Crystal & Space group & Theory & Result \\
\hline
C7H4N2O2 & P2_12_12_1 & r2SCAN+rVV10 & average QTAIM charge of C 0.24 e; average QTAIM charge of H 0.13 e; average QTAIM charge of O -0.49 e; average QTAIM charge of N -0.61 e \\
NbV6Mo5 & Cmmm & DFT-r2SCAN & average QTAIM charge of Nb 0.11 e; average QTAIM charge of V 0.57 e; average QTAIM charge of Mo -0.70 e \\
La2Ru2Cu & C2/c & DFT-r2SCAN & average QTAIM charge of La 1.22 e; average QTAIM charge of Ru -1.00 e; average QTAIM charge of Cu -0.43 e \\
Cr2Ni6Ru & C2/m & DFT-r2SCAN & average QTAIM charge of Cr 0.79 e; average QTAIM charge of Ni -0.20 e; average QTAIM charge of Ru -0.41 e \\
C14H16O8S & P2_1 & r2SCAN+rVV10 & average QTAIM charge of C 0.35 e; average QTAIM charge of H 0.11 e; average QTAIM charge of O -1.23 e; average QTAIM charge of S 3.24 e \\
Rb2PuBr2Cl4 & C2/m & r2SCAN+U & average QTAIM charge of Rb 0.89 e; average QTAIM charge of Pu 2.21 e; average QTAIM charge of Br -0.64 e; average QTAIM charge of Cl -0.68 e \\
Ca2Pd3Ga4Al & P-4m2 & DFT-r2SCAN & average QTAIM charge of Ca 1.42 e; average QTAIM charge of Pd -1.09 e; average QTAIM charge of Ga -0.19 e; average QTAIM charge of Al 1.17 e \\
PaRuB4 & Cmmm & DFT-r2SCAN & average QTAIM charge of Pa 1.90 e; average QTAIM charge of Ru -0.01 e; average QTAIM charge of B -0.47 e \\
SrHI2 & C2/m & r2SCAN+rVV10 & average QTAIM charge of Sr 1.55 e; average QTAIM charge of H -0.02 e; average QTAIM charge of I -0.77 e \\
MgGa2GeN4 & I-42m & DFT-r2SCAN & average QTAIM charge of Mg 1.70 e; average QTAIM charge of Ga 1.63 e; average QTAIM charge of Ge 2.05 e; average QTAIM charge of N -1.75 e \\
CaFe2Ga & Pmma & DFT-r2SCAN & average QTAIM charge of Ca 1.34 e; average QTAIM charge of Fe -0.25 e; average QTAIM charge of Ga -0.84 e \\
MgPd2Ag6 & C2/m & DFT-r2SCAN & average QTAIM charge of Mg 1.59 e; average QTAIM charge of Pd -0.51 e; average QTAIM charge of Ag -0.09 e \\
Rh5In4Sn & P4/mmm & DFT-r2SCAN & average QTAIM charge of Rh -0.69 e; average QTAIM charge of In 0.68 e; average QTAIM charge of Sn 0.73 e \\
Ca3LaZn8 & P3m1 & DFT-r2SCAN & average QTAIM charge of Ca 1.29 e; average QTAIM charge of La 1.15 e; average QTAIM charge of Zn -0.63 e \\
Y5Zn2Se2 & Cmce & DFT-r2SCAN & average QTAIM charge of Y 1.49 e; average QTAIM charge of Zn -2.07 e; average QTAIM charge of Se -1.67 e \\
Fr2AgCmBr6 & Fm-3m & r2SCAN+rVV10 & average QTAIM charge of Fr 0.87 e; average QTAIM charge of Ag 0.56 e; ⟨q_Bader⟩(Cm) 1.90 e; average QTAIM charge of Br -0.70 e \\
ZrZnGe & P4/nmm & DFT-r2SCAN & average QTAIM charge of Zr 1.32 e; average QTAIM charge of Zn -0.01 e; average QTAIM charge of Ge -1.31 e \\
VRuIrPt & Pmmm & DFT-r2SCAN & average QTAIM charge of V 1.35 e; average QTAIM charge of Ru -0.04 e; average QTAIM charge of Ir -0.58 e; average QTAIM charge of Pt -0.74 e \\
LiAg2GaF6 & P21/c & DFT-r2SCAN & average QTAIM charge of Li 0.93 e; average QTAIM charge of Ag 0.81 e; average QTAIM charge of Ga 2.19 e; average QTAIM charge of F -0.79 e \\
C20H14Cl6Hg3N4 & P-1 & r2SCAN+rVV10 & average QTAIM charge of Hg 0.91 e; average QTAIM charge of C 0.16 e; average QTAIM charge of N -1.06 e; average QTAIM charge of H 0.09 e; average QTAIM charge of Cl -0.52 e \\
Ca6AuIn3 & P21/m & DFT-r2SCAN & average QTAIM charge of Ca 1.27 e; average QTAIM charge of Au -2.26 e; average QTAIM charge of In -1.79 e \\
potassium perbromate (KBrO4) & Pnma & DFT-r2SCAN & average QTAIM charge of K 0.91 e; average QTAIM charge of Br 2.81 e; average QTAIM charge of O -0.93 e \\
CaIrPtGe2 & P4/nmm & DFT-r2SCAN & average QTAIM charge of Ca 1.46 e; average QTAIM charge of Ir -0.85 e; average QTAIM charge of Pt -1.32 e; average QTAIM charge of Ge 0.36 e \\
SrAgSb2 & P4/nmm & r2SCAN+rVV10 & average QTAIM charge of Sr 1.38 e; average QTAIM charge of Ag -0.19 e; average QTAIM charge of Sb -0.60 e \\